We ran r2SCAN+rVV10 on Cu2InAlTe4 in I-4 and found that its average partial charge on copper by Bader partitioning is 0.21 e, its average partial charge on indium by Bader partitioning is 0.80 e, its average partial charge on aluminum by Bader partitioning is 1.96 e and its average partial charge on tellurium by Bader partitioning is -0.80 e.

When FeRh$_{4}$Sc$_{3}$ in P4/mmm, tetragonal is calculated with r²SCAN, the average partial charge on scandium by Bader partitioning is 1.57 e, the average partial charge on iron by Bader partitioning is 0.63 e and the average partial charge on rhodium by Bader partitioning is -1.34 e.